{"compound": "orthorhombic Co₂Te", "space_group": "Cmcm", "method": "optB86b-vdW", "total magnetic moment [μB per formula unit]": 2.23}
{"compound": "hexagonal Co₃Ir", "space_group": "P6̄m2", "method": "LDA", "total magnetic moment [μB per formula unit]": 4.61}
{"compound": "monoclinic CaVO(AsO₄)", "space_group": "P2₁", "method": "r²SCAN", "remark": "the magnetic order is undecided", "total magnetic moment [μB per formula unit]": 2.0}
{"compound": "orthorhombic Li₂InFeO₄", "space_group": "F222", "method": "PBE", "total magnetic moment [μB per formula unit]": 0.00}